Calculated properties

When Ba2AgZrS5 (space group Cmc2_1) is calculated with r²SCAN+rVV10, the DOS at EF is 0.31 per eV per atom.
When Cd5ZnSSe5 (space group R3) (under biaxial strain of +0.5% in the (0001) plane) is calculated with HSE12s, the lowest ω_opt(Γ) (< 0 if imaginary) is 41.01 cm^-1.
We ran r²SCAN on the (111) facet of NiZnSb (space group F-43m) (outermost layer Sb, subsurface Ni) and found that its work function Φ is 4.75 eV.
We ran r²SCAN on CaIr2GaSi (space group P4/nmm) and found that its G-modulus is 58.7 GPa, its Young's modulus E is 156 GPa, its Poisson's ratio ν is 0.33, its ρ is 10.1 g cm⁻³, its B is 157 GPa and its universal anisotropy index (5G_V/GR + KV/KR − 6) is 0.17.